Task: estimate the r2SCAN result for AlScZn17 [R3m, #160].
Answer: field gradient Vzz (Sc) 0.97 ×10²¹ V/m², field gradient's asymmetry (Sc) 0.00, quadrupole coupling size (Sc) 5.14 MHz, highest NQR line (Sc) 1.10 MHz, field gradient Vzz (Al) 0.38 ×10²¹ V/m² and field gradient's asymmetry (Al) 0.00

Q: What does r2SCAN+rVV10 give for In2S2Te [I4_1md, #109] (absolute temperature 300 K)?
A: The lattice thermal conductivity (a) is 1.7 W/(m K), the lattice thermal conductivity (b) is 1.7 W/(m K) and the lattice thermal conductivity (c) is 1.8 W/(m K).

Q: What does r2SCAN give for C2GaZr3 [P6_3/mmc, #194]?
A: The formation energy is -0.92 eV/atom.

Q: What does r2SCAN give for CuGa2Gd3Mg3 [P-62m, #189]?
A: The mean Bader basin volume (Gd) is 21.0 Å³, the mean Bader basin volume (Mg) is 8.8 Å³, the mean Bader basin volume (Cu) is 40.2 Å³ and the mean Bader basin volume (Ga) is 36.6 Å³.

Q: What does r2SCAN+rVV10 give for K3Ac3ZrS8 [R-3m]?
A: The formation energy is -2.09 eV/atom.

Q: What does r2SCAN+rVV10 give for K2S6Tc3 [C2/c, #15] (elements: metals)?
A: The energy of the cheapest swap of two unlike atoms is 6.04 eV.

Q: What does a search for hops corrected in HSE06 (with a learned potential, which alone relaxed some or all structures) give for Li2MnO2 [Ibca, #73] (ion: Li, by: vacancy, directions: 3)?
A: The migration barrier for Li by vacancies in all three directions, by HSE06 is 0.55 eV.

Task: estimate the HSE06 result for Rb3FeSe4 [C2].
Answer: calculated band gap 1.81 eV